DFT results

At the DFT (r2SCAN) level, chalcopyrite MgSiP₂ shows a band edge's slope at 300 K (valence edge at a fixed lattice) of 0.20 meV/K, a band edge's zero point shift (valence edge at a fixed lattice) of 50 meV and a band edge's shift at 300 K (valence edge at a fixed lattice) of 87 meV.